crystal & symmetry & functional & plasma frequency [eV] & rms Fermi velocity [×10⁵ m/s] & resistivity times mean free path [×10⁻¹⁶ Ω m²] & lowest plasma frequency [eV] & highest plasma frequency [eV] & resistivity times mean free path along best axis [×10⁻¹⁶ Ω m²] \\
\hline
orthorhombic Al3La2 & Cmce, #64 & r2SCAN & 3.33 & 3.91 & 19.0 & 2.08 & 4.53 & 11.3 \\